Calculated properties

Formula & Space group & Functional & Result \\
\hline
SrCaZnAs2 & #36 & r²SCAN+D3(BJ)-ATM & volume of the unit cell (Z = 4) 492.7 Å³; volume per atom 24.64 Å³ \\
BaCuSnSb & #63 & r²SCAN+rVV10 & unit cell volume (16 atoms) 432.0 Å³ \\
HfSiO4 & P21 & PET-MAD-S 1.6 (machine-learned potential) & unit cell volume (Z = 2) 118.5 Å³; volume per atom 9.879 Å³ \\
YNi4Si & #65 & r2SCAN & cell volume V (Z = 2) 159.6 Å³; volume per atom 13.30 Å³ \\
cubic perovskite CsCaF3 & - & PBEsol & volume of the unit cell (5 atoms) 90.91 Å³ \\
ZrNi2P2 & #139 & r2SCAN & unit cell volume (Z = 2) 129.0 Å³ \\
Y3CuAl4 & #59 & r2SCAN & volume of the unit cell 351.7 Å³; number of formula units Z 2 \\
chalcopyrite CdGeAs2 & - & RPBE & conventional cell volume 434.7 Å³; number of atoms in the cell 16 \\
Mg16Cr7PN24 & #6 & r2SCAN & volume of the conventional unit cell (Z = 1) 557.8 Å³ \\
TlBi & #187 & r²SCAN+rVV10 & unit cell volume (Z = 3) 188.6 Å³; volume per atom 31.44 Å³ \\
Sc2GaAlO6 & #8 & PBEsol & unit cell volume (20 atoms) 211.3 Å³ \\
Gd7TiTa8O32 & C2 & r2SCAN & conventional cell volume 1204 Å³; number of formula units Z 2 \\
BaCaNb2O6 & #123 & PBE & unit-cell volume 135.3 Å³; number of atoms in the cell 10 \\
Mo2ZnN & #164 & r2SCAN & unit cell volume (Z = 2) 101.0 Å³ \\
TiTa4NbC6 & #156 & PET-MAD-S 1.6 (machine-learned potential) & conventional cell volume (12 atoms) 131.7 Å³ \\
Y2Pt6P & #166 & PBEsol & unit cell volume (hexagonal axes, 27 atoms) 460.7 Å³ \\